Formula & Space group & Functional & Remark & Result \\
\hline
IrPdSi & No. 129 & LDA & - & volume of the unit cell 82.59 Å³; number of atoms in the cell 6; volume per atom 13.76 Å³ \\
Sn5CdO6 & No. 99 & r2SCAN+D3(BJ) & - & unit cell volume 205.3 Å³; number of atoms in the cell 12 \\
Hg2SeTe & P3m1 & PBE+D3(BJ) & - & volume of the conventional unit cell (4 atoms) 129.1 Å³; volume per atom 32.27 Å³ \\
gamma-MoC & P-6m2 & LDA & - & cell volume (2 atoms) 19.90 Å³; volume per atom 9.950 Å³ \\
manganochromite (manganese chromite) & - & r2SCAN & - & conventional cell volume (56 atoms) 595.3 Å³ \\
Ag2Zn2TeO6 & C2/m & r2SCAN & - & volume of the unit cell 306.3 Å³; number of atoms in the cell 22; volume per atom 13.92 Å³ \\
Na3Hg & I4/mmm & PBEsol & - & unit cell volume 218.8 Å³; number of formula units Z 2 \\
Ba3CdO4 & No. 65 & LDA & - & unit cell volume 292.3 Å³; number of formula units Z 2 \\
BaCaTi2O6 & No. 25 & rigid-ion Morse (force field) & doubtful: it relaxed to a cell whose proportions differ from the given one's by over 8% & conventional cell volume 121.1 Å³; number of formula units Z 1; volume per atom 12.11 Å³ \\
MgZn4Se3Te2 & No. 160 & PBEsol & - & volume of the conventional unit cell (hexagonal axes) 761.9 Å³; number of formula units Z 3 \\
BaSi6N8 & No. 44 & PBE & - & unit cell volume (30 atoms) 366.6 Å³ \\
Fr2TlEuF6 & No. 225 & r2SCAN & - & cell volume 934.8 Å³; number of atoms in the cell 40 \\
InSb2Se4Br & No. 12 & PBE0 & - & volume of the conventional unit cell (Z = 4) 929.3 Å³ \\
TaPt2Ni & No. 59 & PBEsol & - & cell volume V 114.3 Å³; number of formula units Z 2 \\
WSeS (tungsten sulfoselenide) & No. 164 & GFN1-xTB (tight binding) & - & volume of the unit cell 214.4 Å³; number of atoms in the cell 12 \\
ScTiIr & No. 62 & PBE & - & conventional cell volume 220.3 Å³; number of atoms in the cell 12 \\
KNaTc2Cl12 & No. 166 & r2SCAN & - & unit cell volume (hexagonal axes) 1221 Å³; number of formula units Z 3 \\
BaTeF6 & No. 6 & r2SCAN & - & unit cell volume 129.9 Å³; number of formula units Z 1 \\
YAl3N4 & No. 8 & r2SCAN+rVV10 & - & cell volume (16 atoms) 194.6 Å³ \\
LiAgGa2S4 & I-4 & r2SCAN+D3(BJ)-ATM & - & conventional cell volume (Z = 2) 327.7 Å³; volume per atom 20.48 Å³ \\
Ca2RuO4 (dicalcium ruthenate) & No. 139 & PBEsol & - & volume of the unit cell 172.0 Å³; number of formula units Z 2; volume per atom 12.28 Å³ \\
Sn2HgN2 & P4mm & PBE & - & conventional cell volume (5 atoms) 105.3 Å³; volume per atom 21.06 Å³ \\
La2TiN2TeS & No. 107 & SevenNet-l3i5 (machine-learned potential) & - & cell volume (Z = 2) 288.1 Å³ \\
SnGeSi & No. 8 & PBEsol & doubtful: it relaxed to a cell whose proportions differ from the given one's by over 8% & unit cell volume 303.7 Å³; number of atoms in the cell 12 \\